At the DFT (r2SCAN) level, ThCr2Si2-type LaCo2Si2 shows a unit cell volume (Z = 2) of 162.1 Å³ and a volume per atom of 16.21 Å³.

At the PET-OMAD-S+D3(BJ) (machine-learned potential) level, Na3VO4 in I-42m shows a cell volume V (16 atoms) of 230.0 Å³.

At the hybrid DFT (HSE06) level, rhombohedral PdIn2SnO6 in R3 shows a unit-cell volume (hexagonal axes, Z = 3) of 375.7 Å³ and a volume per atom of 12.52 Å³.

According to PBE+U, Co3Fe2VO8 in R-3m has a unit cell volume (hexagonal axes) of 454.4 Å³ and a number of formula units Z of 3.

According to DFT (r2SCAN), orthorhombic Zr5Ga6 in Cmmm has a conventional cell volume (22 atoms) of 415.2 Å³ and a volume per atom of 18.87 Å³.

At the DFT (r2SCAN) level, orthorhombic Sc3NiGe2 in Pnma shows a volume of the conventional unit cell (24 atoms) of 445.4 Å³.

According to DFT (LDA), trigonal TiMoCN in P3m1 has a unit cell volume of 38.27 Å³ and a number of formula units Z of 1.

According to rev-vdW-DF2, Sn3As4 in Fd-3m has a cell volume V (Z = 8) of 1607 Å³.

According to PBE+U, orthorhombic RbVReO6 in Ima2 has a unit cell volume of 564.1 Å³, a number of atoms in the cell of 36 and a volume per atom of 15.67 Å³.

At the r²SCAN+rVV10 level, LiPdAl2 in Fm-3m shows a unit cell volume of 221.5 Å³ and a number of atoms in the cell of 16.

At the DFT (r2SCAN) level, Re2ZnAl in P4mm shows a unit cell volume (Z = 1) of 56.52 Å³.

According to DFT-PBEsol, CuBiTe in C2/c has a cell volume of 584.3 Å³ and a number of formula units Z of 8.

According to SevenNet-l3i5 (machine-learned potential), tetragonal BaSrCu4O4 in I-4m2 has a unit-cell volume of 322.1 Å³ and a number of formula units Z of 2.

According to DFT (r2SCAN), monoclinic Li2YSiN3 in C2/m has a unit cell volume (Z = 4) of 339.4 Å³.

At the PET-MAD-S 1.6 (machine-learned potential) level, orthorhombic Hf2TiIr2PdZnIn2 in Amm2 shows a cell volume of 313.7 Å³ and a number of formula units Z of 2.

According to DFT (r2SCAN), rock-salt PbTe in Fm-3m has a conventional cell volume of 277.7 Å³ and a number of atoms in the cell of 8.

At the DFT (r2SCAN) level, rhombohedral NaAlNb(PO4)3 in R3c shows a cell volume V (hexagonal axes) of 1365 Å³, a number of formula units Z of 6 and a volume per atom of 12.64 Å³.

According to DFT-PBEsol, Sc3AsS2 in C2/m has a unit cell volume of 215.4 Å³ and a number of atoms in the cell of 12.

According to PBE+D3(BJ), hexagonal WReS4 in P-6m2 has a unit cell volume of 102.7 Å³ and a number of atoms in the cell of 6.

At the DFT (r2SCAN) level, orthorhombic TiNb2Ga in Ama2 shows a cell volume V of 270.2 Å³ and a number of atoms in the cell of 16.

At the DFT (r2SCAN) level, orthorhombic Ti4AlC2 in Cmcm shows a cell volume V (28 atoms) of 369.9 Å³.

According to DFT (r2SCAN), hexagonal KInO2 in P6_3/mmc has a unit-cell volume of 115.7 Å³ and a number of formula units Z of 2.

At the hybrid DFT (HSE06) level, tetragonal TiTaIn2 in P4/mmm shows a unit cell volume (4 atoms) of 76.31 Å³.

According to DFT (r2SCAN), rock-salt LaN has a unit cell volume (Z = 4) of 149.3 Å³ and a volume per atom of 18.66 Å³.